DFT results

Al5Re3Sm4 (Amm2)
functional: DFT (r2SCAN)
remark: 4f moments left out
magnetic moment: 0.00 μB/formula unit

Co2Ge2Ru4Si (Amm2)
functional: optPBE-vdW
remark: another spin order may be lower
magnetic moment: 4.36 μB/formula unit

BiO2Tl (I-4)
functional: DFT (r2SCAN)
magnetic moment: 0.00 μB/formula unit

Co2HgY6 (Immm)
functional: DFT (r2SCAN)
magnetic moment: 0.00 μB/formula unit

AsIrO6Zn (P-31c)
functional: DFT (r2SCAN)
magnetic moment: 0.00 μB/formula unit

Heusler Co2MnSb
functional: DFT (r2SCAN)
magnetic moment: 6.00 μB/formula unit

AsBeNaO4 (I-4)
functional: DFT (r2SCAN)
magnetic moment: 0.00 μB/formula unit

Ba3PbTe4 (Pmmm)
functional: r2SCAN+rVV10
magnetic moment: 0.00 μB/formula unit

Al2O5Sn2 (Ccc2)
functional: r2SCAN+rVV10
magnetic moment: 0.00 μB/formula unit

Li2Te2V (P-4m2)
functional: WC
remark: another spin order may be lower
magnetic moment: 3.0 μB/formula unit

Ba3InLiO5Sb2Sc2 (I-4m2)
functional: r2SCANh
magnetic moment: 0.00 μB/formula unit

In2Sr3Zn3 (Cmcm)
functional: DFT (r2SCAN)
magnetic moment: 0.00 μB/formula unit

GeKNO (Pca2_1)
functional: r2SCAN+rVV10
magnetic moment: 0.00 μB/formula unit

CsAg3Se2 (C2/m)
functional: r2SCAN+rVV10
magnetic moment: 0.00 μB/formula unit

CsIr2S4 (Pm)
functional: r2SCAN+rVV10
magnetic moment: 0.00 μB/formula unit

CaNpF5 (Cc)
functional: DFT (r2SCAN)
magnetic moment: 0.00 μB/formula unit

AsCu3Te4 (I-42m)
functional: r2SCAN+rVV10
magnetic moment: 0.00 μB/formula unit

CaF5Rh (C2/c)
functional: DFT (r2SCAN)
magnetic moment: 0.00 μB/formula unit

K2CdO2 (P21/c)
functional: DFT (r2SCAN)
magnetic moment: 0.00 μB/formula unit

Cu4HfSi2 (P4_2/mnm)
functional: DFT (r2SCAN)
magnetic moment: 0.00 μB/formula unit

Co5Al (Amm2)
functional: DFT (LDA)
remark: another spin order may be lower
magnetic moment: 6.49 μB/formula unit

Mo2NiO7 (Pa-3)
functional: r2SCAN+U+rVV10
magnetic moment: 0.00 μB/formula unit

Co2CuNi (R3m)
functional: HSE12s
remark: other calculations of this phase find no net moment
magnetic moment: 4.72 μB/formula unit

Cu3Nb4O14 (P2_1/c)
functional: DFT (r2SCAN)
remark: the magnetic order is undecided
magnetic moment: 1.00 μB/formula unit